DFT results

Q: What does r2SCAN0 give for GdRh (space group Pm-3m)?
A: The TD is 268 K.
In the lab, it shows a Debye temperature of 198 K (CsCl type, polycrystal, calorimetric, heat pulse calorimetry).

Q: What does B3LYP give for normal spinel magnesium aluminium oxide?
A: The TD is 864 K.
As measured, it has a Debye temperature of 862 K (spinel, single crystal, 298 K, from elastic constants, natural, ordered).